DFT results

r2SCAN run on tetragonal YVPt6 (P4/mmm, no. 123) finished: energy above hull = 16 meV/atom, cohesive energy = 6.13 eV/atom, states at Fermi level = 0.61 per eV per atom, unenhanced Sommerfeld coefficient = 11.52 mJ/(mol K²), density = 17.01 g/cm³, formation energy with spin-orbit coupling = -0.746 eV/atom
r2SCAN run on Y2CoCuGe4 (Amm2) finished: energy above hull = 22 meV/atom, cohesive energy = 4.64 eV/atom, states at Fermi level = 0.35 per eV per atom, unenhanced Sommerfeld coefficient = 6.72 mJ/(mol K²), density = 6.85 g/cm³
r2SCAN run on tetragonal PdSn5 (I4/mcm, no. 140) finished: energy above hull = 156 meV/atom, cohesive energy = 3.41 eV/atom, states at Fermi level = 0.47 per eV per atom, unenhanced Sommerfeld coefficient = 6.66 mJ/(mol K²), density = 7.60 g/cm³, formation energy with spin-orbit coupling = -0.007 eV/atom
r2SCAN run on rhombohedral CaNiIr2Ga4 (R-3m, no. 166) finished: energy above hull = 73 meV/atom, cohesive energy = 4.55 eV/atom, states at Fermi level = 0.50 per eV per atom, unenhanced Sommerfeld coefficient = 9.44 mJ/(mol K²), density = 9.54 g/cm³, formation energy with spin-orbit coupling = -0.500 eV/atom
r2SCAN+rVV10 run on Ta2PtS7 (C2/m) finished: energy above hull = 37 meV/atom, cohesive energy = 5.30 eV/atom, states at Fermi level = 0.08 per eV per atom, unenhanced Sommerfeld coefficient = 1.9 mJ/(mol K²), density = 6.59 g/cm³, formation energy with spin-orbit coupling = -0.857 eV/atom
r2SCAN run on tetragonal NiPd5P (P4/mmm, no. 123) finished: energy above hull = 44 meV/atom, cohesive energy = 4.35 eV/atom, states at Fermi level = 0.37 per eV per atom, unenhanced Sommerfeld coefficient = 6.09 mJ/(mol K²), density = 10.12 g/cm³
r2SCAN run on monoclinic Ni4PdN (C2/c, no. 15) finished: energy above hull = 60 meV/atom, cohesive energy = 4.54 eV/atom, states at Fermi level = 0.81 per eV per atom, unenhanced Sommerfeld coefficient = 11.46 mJ/(mol K²), density = 9.21 g/cm³
r2SCAN run on Pd2Cu3 (C2/m) finished: energy above hull = 13 meV/atom, cohesive energy = 4.08 eV/atom, states at Fermi level = 0.31 per eV per atom, unenhanced Sommerfeld coefficient = 3.65 mJ/(mol K²), density = 10.35 g/cm³
r2SCAN run on orthorhombic MgGaSnS4 (Imma, no. 74) finished: energy above hull = 94 meV/atom, cohesive energy = 3.67 eV/atom, states at Fermi level = 0.24 per eV per atom, unenhanced Sommerfeld coefficient = 3.92 mJ/(mol K²), density = 3.82 g/cm³, formation energy with spin-orbit coupling = -0.859 eV/atom
r2SCAN run on triclinic EuMoON2 (P1, no. 1) finished: energy above hull = 0.0 meV/atom, cohesive energy = 5.60 eV/atom, states at Fermi level = 0.68 per eV per atom, unenhanced Sommerfeld coefficient = 7.95 mJ/(mol K²), density = 7.74 g/cm³
r2SCAN run on orthorhombic Ca2In3Sn (Pmm2, no. 25) finished: energy above hull = 118 meV/atom, cohesive energy = 2.90 eV/atom, states at Fermi level = 0.47 per eV per atom, unenhanced Sommerfeld coefficient = 6.60 mJ/(mol K²), density = 5.59 g/cm³, formation energy with spin-orbit coupling = -0.468 eV/atom
r2SCAN run on orthorhombic Sc2Pt4InGe (Amm2, no. 38) finished: energy above hull = 77 meV/atom, cohesive energy = 5.61 eV/atom, states at Fermi level = 0.32 per eV per atom, unenhanced Sommerfeld coefficient = 6.08 mJ/(mol K²), density = 12.5 g/cm³, formation energy with spin-orbit coupling = -0.946 eV/atom
r2SCAN run on orthorhombic Pt2O3 (Cmmm, no. 65) finished: energy above hull = 124 meV/atom, cohesive energy = 4.44 eV/atom, states at Fermi level = 0.34 per eV per atom, unenhanced Sommerfeld coefficient = 3.95 mJ/(mol K²), density = 12.34 g/cm³, formation energy with spin-orbit coupling = -0.477 eV/atom
r2SCAN run on tetragonal Ca2Au5Al2 (P4/mmm, no. 123) finished: energy above hull = 86 meV/atom, cohesive energy = 3.79 eV/atom, states at Fermi level = 0.33 per eV per atom, unenhanced Sommerfeld coefficient = 7.02 mJ/(mol K²), density = 10.16 g/cm³, formation energy with spin-orbit coupling = -0.633 eV/atom
r2SCAN run on Zr3Pd2PtZn3 (P-62m) finished: energy above hull = 35 meV/atom, cohesive energy = 4.61 eV/atom, states at Fermi level = 0.57 per eV per atom, unenhanced Sommerfeld coefficient = 12.06 mJ/(mol K²), density = 9.35 g/cm³, formation energy with spin-orbit coupling = -0.674 eV/atom
r2SCAN+rVV10 run on monoclinic HgTi2Se4 (C2/m, no. 12) finished: energy above hull = 76 meV/atom, cohesive energy = 4.10 eV/atom, states at Fermi level = 0.17 per eV per atom, unenhanced Sommerfeld coefficient = 2.87 mJ/(mol K²), density = 5.33 g/cm³, formation energy with spin-orbit coupling = -1.030 eV/atom
r2SCAN run on orthorhombic La5Al2 (Ibam, no. 72) finished: energy above hull = 42 meV/atom, cohesive energy = 4.08 eV/atom, states at Fermi level = 1.06 per eV per atom, unenhanced Sommerfeld coefficient = 17.43 mJ/(mol K²), density = 5.64 g/cm³
r2SCAN+U run on quadruple perovskite Cu3CdFe4O12 finished: energy above hull = 66 meV/atom, states at Fermi level = 0.20 per eV per atom, unenhanced Sommerfeld coefficient = 9.2 mJ/(mol K²), density = 6.03 g/cm³
r2SCAN run on tetragonal Dy5Ga3 (I4/mcm, no. 140) finished: energy above hull = 13 meV/atom, states at Fermi level = 0.72 per eV per atom, unenhanced Sommerfeld coefficient = 13.52 mJ/(mol K²), density = 8.35 g/cm³, net moment without 4f moments = 0.65 μB per formula unit
r2SCAN+U+rVV10 run on trigonal HgVSbI6 (P312, no. 149) finished: energy above hull = 112 meV/atom, states at Fermi level = 0.41 per eV per atom, unenhanced Sommerfeld coefficient = 8.82 mJ/(mol K²), density = 5.55 g/cm³, formation energy with spin-orbit coupling = -0.356 eV/atom
r2SCAN run on tetragonal Mn2Rh5InB2 (P4/mbm, no. 127) finished: energy above hull = 0.0 meV/atom, cohesive energy = 5.35 eV/atom, states at Fermi level = 0.30 per eV per atom, unenhanced Sommerfeld coefficient = 7.1 mJ/(mol K²), density = 9.52 g/cm³
r2SCAN run on cubic Ca2Rh2O7 (Fd-3m, no. 227) finished: energy above hull = 52 meV/atom, cohesive energy = 4.87 eV/atom, states at Fermi level = 0.47 per eV per atom, unenhanced Sommerfeld coefficient = 12.2 mJ/(mol K²), density = 5.02 g/cm³
r2SCAN run on La3Cu3Ga2 (Cmcm) finished: energy above hull = 46 meV/atom, cohesive energy = 4.03 eV/atom, states at Fermi level = 0.96 per eV per atom, unenhanced Sommerfeld coefficient = 18.08 mJ/(mol K²), density = 6.92 g/cm³
r2SCAN run on monoclinic Mo11Cr5 (Pm, no. 6) finished: energy above hull = 119 meV/atom, cohesive energy = 4.84 eV/atom, states at Fermi level = 0.35 per eV per atom, unenhanced Sommerfeld coefficient = 13.3 mJ/(mol K²), density = 9.23 g/cm³
r2SCAN run on tetragonal Mg5NiRh4 (P4/mmm, no. 123) finished: energy above hull = 16 meV/atom, cohesive energy = 3.90 eV/atom, states at Fermi level = 0.43 per eV per atom, unenhanced Sommerfeld coefficient = 10.1 mJ/(mol K²), density = 6.75 g/cm³
r2SCAN run on tetragonal Zr2TiAuC (P4/mmm, no. 123) finished: energy above hull = 76 meV/atom, cohesive energy = 6.09 eV/atom, states at Fermi level = 0.41 per eV per atom, unenhanced Sommerfeld coefficient = 4.85 mJ/(mol K²), density = 8.57 g/cm³, formation energy with spin-orbit coupling = -0.688 eV/atom
r2SCAN run on MgFeSn2 (Cmcm) finished: energy above hull = 205 meV/atom, cohesive energy = 3.12 eV/atom, states at Fermi level = 0.48 per eV per atom, unenhanced Sommerfeld coefficient = 4.56 mJ/(mol K²), density = 6.56 g/cm³, formation energy with spin-orbit coupling = 0.109 eV/atom
r2SCAN+rVV10 run on monoclinic Ba8PdO2 (C2/m, no. 12) finished: energy above hull = 21 meV/atom, cohesive energy = 3.67 eV/atom, states at Fermi level = 0.61 per eV per atom, unenhanced Sommerfeld coefficient = 15.7 mJ/(mol K²), density = 3.78 g/cm³
r2SCAN+rVV10 run on monoclinic V3Te4Se2 (C2/m, no. 12) finished: energy above hull = 95 meV/atom, cohesive energy = 3.95 eV/atom, states at Fermi level = 0.35 per eV per atom, unenhanced Sommerfeld coefficient = 7.38 mJ/(mol K²), density = 6.20 g/cm³, formation energy with spin-orbit coupling = -0.588 eV/atom
r2SCAN run on tetragonal Pd4Ag3Sb (I4/mmm, no. 139) finished: energy above hull = 35 meV/atom, cohesive energy = 3.66 eV/atom, states at Fermi level = 0.31 per eV per atom, unenhanced Sommerfeld coefficient = 5.84 mJ/(mol K²), density = 10.97 g/cm³, formation energy with spin-orbit coupling = -0.212 eV/atom
r2SCAN run on orthorhombic Pd6CuSe2 (Fmmm, no. 69) finished: energy above hull = 98 meV/atom, cohesive energy = 3.85 eV/atom, states at Fermi level = 0.38 per eV per atom, unenhanced Sommerfeld coefficient = 8.01 mJ/(mol K²), density = 10.37 g/cm³
r2SCAN run on monoclinic YRuGe2 (P2_1/m, no. 11) finished: energy above hull = 55 meV/atom, cohesive energy = 5.22 eV/atom, states at Fermi level = 0.32 per eV per atom, unenhanced Sommerfeld coefficient = 3.04 mJ/(mol K²), density = 7.22 g/cm³